First-principles data

Task: estimate the r2SCAN result for the Na-Li-Mg-In compound Na<sub>2</sub>LiMg<sub>2</sub>In<sub>3</sub> (space group P-4m2, tetragonal).
Answer: shear modulus G 18 GPa and modulus of elasticity 46 GPa

Q: What does HSE06 give for Co<sub>5</sub>Si (cobalt silicide) (space group Amm2, orthorhombic)?
A: The theoretical band gap E<sub>g</sub> is 0.00 eV.

Q: What does r2SCAN give for Sc<sub>2</sub>V<sub>4</sub>Zn<sub>3</sub>N<sub>3</sub> (scandium vanadium zinc nitride) (space group C2/c, monoclinic)?
A: The Sc-3d N(E<sub>F</sub>) per eV per Sc atom is 0.54, the V-3d N(E<sub>F</sub>) per eV per V atom is 1.07, the Zn-3d N(E<sub>F</sub>) per eV per Zn atom is 0.015 and the N-2p N(E<sub>F</sub>) per eV per N atom is 0.069.

Q: What does r2SCAN+rVV10 give for a hexagonal SrIn<sub>2</sub>P<sub>2</sub>(0001)/rhombohedral GST124(0001) stack?
A: The work of separation W<sub>sep</sub> is 0.982 J m-2, the shortest nearest-neighbour distance across the interface is 3.29 Å and the interface dipole potential step ΔV is -0.0422 eV.

Task: estimate the r2SCAN+U result for Ac<sub>2</sub>NiScO<sub>6</sub> (actinium nickel scandium oxide) (space group C2/m, monoclinic).
Answer: distance between the nearest nickel and oxygen atoms 1.90 Å, distance between the nearest scandium and oxygen atoms 2.06 Å and distance between the nearest actinium and oxygen atoms 2.51 Å

Task: estimate the r2SCAN result for the Mg-Hf-In compound Mg<sub>4</sub>HfIn<sub>7</sub> (space group P-3m1, trigonal).
Answer: ΔH<sub>f</sub> -0.09 eV per atom

Task: estimate the HSE06 result for SrAgBiSe3 (space group P21/m).
Answer: theoretical band gap E<sub>g</sub> 1.59 eV

Q: What does r2SCAN give for FeB<sub>2</sub> (iron boride) (space group Pnma, orthorhombic)?
A: The ratio of bulk to shear moduli (K/G) is 1.28, the longitudinal acoustic velocity is 10.5 km/s, the S-wave velocity V<sub>S</sub> is 6.49 km/s, the average acoustic velocity is 7.16 km/s, the Debye temperature (Θ<sub>D</sub>) is 1110 K and the lower limit of lattice thermal conductivity is 3.5 W/(m K).

Q: What does r2SCAN+U+rVV10 give for KBiVBr<sub>6</sub> (potassium bismuth vanadium bromide) (space group P-31c, trigonal)?
A: The V spin moment magnitude (with SOC) is 2.59 Bohr magnetons and the net spin magnetisation including spin-orbit coupling is 2.99 μB per formula unit.

Task: estimate the r2SCAN result for PrCr<sub>2</sub>Si<sub>2</sub>C (space group P4/mmm, tetragonal) (remark: 4f levels left out).
Answer: theoretical band gap E<sub>g</sub> 0.00 eV

Task: estimate the r2SCAN result for La2OS2 (space group P21/c).
Answer: effective mass of electrons 2.00 m₀

Q: What does r2SCAN+U give for Mg<sub>3</sub>FeO<sub>4</sub> (magnesium iron oxide) (space group P-1, triclinic)?
A: The average Mg Bader charge is 1.75 e, the average Fe Bader charge is 1.40 e and the average O Bader charge is -1.66 e.